VNaF3 (No. 43) by r2SCAN+rVV10 → cell volume V 1061 Å³, number of formula units Z 16
ZrHfSr2O6 (No. 124) by LDA → cell volume V 264.2 Å³, number of atoms in the cell 20
Ba3P2Te6 (No. 167) by r2SCAN → cell volume V (hexagonal axes, 66 atoms) 2613 Å³
RuTa8 (No. 139) by PET-OMat-S (machine-learned potential) → cell volume V 318.1 Å³, number of atoms in the cell 18, volume per atom 17.67 Å³
Al9Nb2Ti (No. 69) by PBEsol → cell volume V 750.7 Å³, number of atoms in the cell 48
VTiO3 (No. 161) by PBE → cell volume V (hexagonal axes, 30 atoms) 308.9 Å³, volume per atom 10.30 Å³
Ge9Si (I-4) by AM05 → cell volume V 457.1 Å³, number of formula units Z 2
Al10TiNb (No. 149) by r2SCAN → cell volume V (Z = 1) 191.8 Å³
Mn2VNa2O7 (No. 2) by PBE+U → cell volume V 293.8 Å³, number of atoms in the cell 24, volume per atom 12.24 Å³
Mn5Si3-type pentatitanium trisilicide by PET-MAD (a learned potential that was trained on r2SCAN), at its own relaxed structure and not DFT's → cell volume V (16 atoms) 246.2 Å³, volume per atom 15.39 Å³
TlAgSe (No. 62) by LDA → cell volume V 273.8 Å³, number of atoms in the cell 12, volume per atom 22.82 Å³
Ni5Sc2B4 (No. 55) by PBE → cell volume V 226.6 Å³, number of atoms in the cell 22, volume per atom 10.30 Å³
Ti6SiN4 (No. 63) by r2SCAN → cell volume V (44 atoms) 488.0 Å³
Al6As5Sb (No. 156) by PBEsol → cell volume V (12 atoms) 287.1 Å³
Ni6Mn2H (No. 225) by r2SCAN → cell volume V (Z = 4) 365.8 Å³, volume per atom 10.16 Å³
Fe (iron) (No. 225) by rev-vdW-DF2 (remark: doubtful) → cell volume V 40.42 Å³, number of atoms in the cell 4